According to r²SCAN, a (110) slab of MgCoCrO₄ (magnesium cobalt chromium oxide) (Imma) has an E_ads(H₂O) on a metal or metalloid ion of -0.87 eV, an E_ads(CO) on a metal or metalloid ion of -1.05 eV and a CO adsorption energy minus H₂O adsorption energy on a metal/metalloid cation of -0.19 eV.